film of PbTe(111) [Fm-3m] on Mg3Sb2(0001) [P-3m1]; r²SCAN+rVV10; work of separation 0.81 J/m²; shortest distance across 2.74 Å; interface dipole 0.88 eV
Im-3m Ta(110) on Pm-3m KMgF3(100); r²SCAN+rVV10 (remark: this method failed a lab check: work of separation); work of separation 0.77 J/m²
film of Cu(111) [Fm-3m] on BN(0001) [P63/mmc], lattice match 2; r²SCAN+rVV10 (remark: this method failed a lab check: work of separation); work of separation 0.469 J/m²
film of ScPt(111) [Pm-3m] on InSe(0001) [P63/mmc]; r²SCAN+rVV10 (remark: this method failed a lab check: work of separation); work of separation 1.20 J/m²
Pt(001) on rhombohedral perovskite-type LaAlO3(10−14); r²SCAN+rVV10 (remark: this method failed a lab check: a work of adhesion's change between two substrates); work of separation 1.63 J/m²; work of adhesion (at most twice the metal's surface energy) 1.63 J/m²; contact angle 110 degrees
film of ZnSe(111)A [F-43m] on K2PdCl4(100) [P4/mmm]; r²SCAN+rVV10; work of separation 0.235 J/m²; shortest distance across 2.93 Å; interface dipole 1.71 eV
Al3Sc(111) on Ti-ended Ti2AlN(0001) (211 MAX structure); r²SCAN+rVV10; work of separation 3.79 J/m²; work of adhesion (at most twice the metal's surface energy) 3.00 J/m²; contact angle 0 degrees; spacing 2.31 Å
Al(111) on rhombohedral trifluoride-type AlF3(01−12); r²SCAN+rVV10 (remark: this method failed a lab check: a work of adhesion's change between two substrates); work of separation 0.500 J/m²; work of adhesion (at most twice the metal's surface energy) 0.498 J/m²; contact angle 121 degrees